compound, space group, method, g(E_F) [per eV per atom]
ordered Mg0.2Hg0.8Se, P3m1, r2SCAN+rVV10, 0.006
SrZn2GaSi, Imm2, r2SCAN, 0.20
Sc2ZrIr, Cmcm, r2SCAN, 0.89
NiPt6Si2, C2/m, r2SCAN, 0.46